{"compound": "Ta3Pd", "space_group": "Pm-3n", "method": "vdW-DF-C09", "cell volume V (8 atoms) [Å³]": 135.6}
{"compound": "AuLiSe", "space_group": "No. 67", "method": "r2SCAN+rVV10", "volume of the conventional unit cell [Å³]": 254.5, "number of formula units Z": 4, "volume per atom [Å³]": 21.21}
{"compound": "ZnBrCl", "space_group": "No. 33", "method": "DFT (r2SCAN)", "volume of the conventional unit cell (Z = 4) [Å³]": 339.2}
{"compound": "TiGeO4", "space_group": "Pnc2", "method": "rigid-ion Morse (force field)", "unit cell volume [Å³]": 118.5, "number of atoms in the cell": 12}
{"compound": "NbInF8", "space_group": "No. 1", "method": "r2SCAN+rVV10", "unit cell volume (20 atoms) [Å³]": 292.8, "volume per atom [Å³]": 14.64}
{"compound": "In4Co", "space_group": "No. 139", "method": "hybrid DFT (HSE06)", "volume of the unit cell (10 atoms) [Å³]": 227.4}
{"compound": "Sn2Zr5C3", "space_group": "No. 166", "method": "DFT (r2SCAN)", "volume of the conventional unit cell (hexagonal axes, 30 atoms) [Å³]": 512.4}
{"compound": "HfCa6Se2S6", "space_group": "No. 225", "method": "DFT (r2SCAN)", "unit-cell volume (Z = 4) [Å³]": 1500}